Ba1 Co1 Er2 O5 (#71); r2SCAN+U; largest spin moment within a sphere without 4f moments 2.44 μB
Al1 Nd3 Ni1 S7 (#173); r2SCAN; largest spin moment within a sphere without 4f moments 1.39 μB; mean spin splitting in the top 1 eV of filled states 0.019 eV; mean spin splitting in the bottom 1 eV of empty states 0.008 eV; best other order less best altermagnet 0.0 meV per magnetic atom
Fe12 P7 Pr2 (#143); r2SCAN; largest spin moment within a sphere without 4f moments 2.71 μB